Simulation summary

[r2SCAN-L] Mg3HgO4 [Pmmm]: cell volume = 87.00 Å³, number of formula units Z = 1
[DFT (r2SCAN)] Ba6Cu2AuBi3 [Immm]: conventional cell volume = 870.6 Å³, number of formula units Z = 2
[r2SCANh] CaFe2O4-type SrIn2O4: volume of the unit cell = 368.8 Å³, number of formula units Z = 4
[DFT (r2SCAN)] Sn2Cd3Se3Te2 [R-3m]: cell volume V (hexagonal axes) = 802.6 Å³, number of atoms in the cell = 30
[DFT (r2SCAN)] SrOsSi3 [I4mm]: unit cell volume (10 atoms) = 183.8 Å³
[DFT (r2SCAN)] Pd5Pt2Cu5 [C2/m]: unit cell volume = 328.1 Å³, number of formula units Z = 2
[r2SCAN+U] Sr5La2V2O11 [I4/mmm]: conventional cell volume = 597.6 Å³, number of atoms in the cell = 40
[DFT (LDA)] Ge5S3Te2 [I4/mmm]: conventional cell volume = 430.1 Å³, number of formula units Z = 2
[optB88-vdW] wurtzite InAs [P63mc]: volume of the conventional unit cell = 118.0 Å³, number of atoms in the cell = 4, volume per atom = 29.50 Å³
[PET-OMat-S (machine-learned potential)] K2AgBi [Cmcm]: cell volume V (16 atoms) = 596.7 Å³
[WC] InZn [C2/m]: volume of the unit cell = 80.34 Å³, number of formula units Z = 2
[r2SCAN+rVV10] Li6NBr3 [Fm-3m]: unit-cell volume (Z = 4) = 707.2 Å³
[r2SCAN+D3(BJ)] V3Cu2 [I4/mmm]: unit cell volume = 122.8 Å³, number of atoms in the cell = 10, volume per atom = 12.28 Å³
[vdW-DF3-opt2] cubic Mg2Sn: unit-cell volume (12 atoms) = 310.0 Å³
[DFT (r2SCAN)] Ag2Al [Cmcm]: unit cell volume = 197.3 Å³, number of formula units Z = 4, volume per atom = 16.44 Å³
[DFT (PBE)] TlAsO3 [Pbcm]: cell volume V = 371.0 Å³, number of atoms in the cell = 20, volume per atom = 18.55 Å³